Computed values

We ran r²SCAN on the (11-20) surface of SnSi3C2Ge2 [P3m1] (5.4 Å film) and found that its N(E) within ~0.2 eV of EF is 0.308 states/eV per atom.
We ran r²SCAN+SOC on Mg3Au2In [P4/mmm] and found that its N(E) within ~0.2 eV of EF is 0.314 states/eV per atom.
We ran WC on ZnPt2In [Pmm2] and found that its N(E) within ~0.2 eV of EF is 0.272 states/eV per atom and its mean Fermi velocity ⟨vF⟩ is 10.64 10⁵ m/s.
We ran PBEsol on LaRuAs2 [R-3m] and found that its N(E) within ~0.2 eV of EF is 0.567 states/eV per atom, its mean Fermi velocity ⟨vF⟩ is 4.186 10⁵ m/s, its Voigt–Reuss–Hill shear modulus is 58.23 GPa, its VRH-averaged elastic modulus E is 150.4 GPa, its single-crystal elastic constant C11 is 232.1 GPa and its single-crystal elastic constant C12 is 91.07 GPa.